DFT results

Formula & Space group & Theory & Result \\
\hline
FeAg3F7 & Cmmm & PBEsol & unit cell volume 304.4 Å³; number of formula units Z 2 \\
AlB2-type MgB2 & P6/mmm & vdW-DF-cx & unit cell volume 29.25 Å³; number of formula units Z 1; volume per atom 9.749 Å³ \\
MgHfSb & P4/nmm & rSCAN & unit cell volume 135.7 Å³; number of formula units Z 2 \\
LuCuC & P42/mmc & PBEsol & volume of the unit cell (Z = 2) 87.20 Å³ \\
Ba2Sb2O7 & Imma & r2SCAN+rVV10 & unit cell volume 645.9 Å³; number of atoms in the cell 44; volume per atom 14.68 Å³ \\
W3Al2 & P4/mbm & PBEsol & cell volume (10 atoms) 149.8 Å³ \\
Ta4Al & Fmmm & r2SCAN & unit cell volume (Z = 4) 352.1 Å³ \\
Ba8La4O11N & Pmm2 & r2SCAN & unit cell volume 474.2 Å³; number of atoms in the cell 24; volume per atom 19.76 Å³ \\